Calculated properties

## trigonal PbNi₂Br₆ in P3̄1m
LDA results
unit-cell volume: 228.3 Å³
number of formula units Z: 1